Computed values

Cu2MnSnSe2S2 (#5)
functional: r²SCAN
remark: without LO-TO splitting
highest zone-center phonon: 320 cm-1